Calculated properties

Calculations on B2 RuAl with DFT (r2SCAN) yield a density of states within about 0.4 eV of the Fermi level of 0.737 states/eV per atom.

With r2SCAN+rVV10, we obtain for CsY5S8 (C2/m) a formation energy of -2.35 eV per atom.

Calculations on C₆H₄CuN₄O₂ (P2₁/c) with r2SCAN+rVV10 yield a bulk over shear modulus of 2.74, a longitudinal sound speed of 3.89 km/s, a transverse sound speed of 1.93 km/s, a mean sound speed of 2.17 km/s, a Debye temperature of 296 K and a minimum lattice thermal conductivity of 0.91 W/(m K).

With DFT (r2SCAN), we obtain for GaAl₃N₂P₂ (P3m1) (+4.5% biaxial strain in the (0001) plane, other dimensions held) a mean distance to the nearest neighbour of 2.101 Å, a shortest distance from Ga to its first shell of neighbours of 1.939 Å and a longest distance from Ga to its first shell of neighbours of 2.177 Å.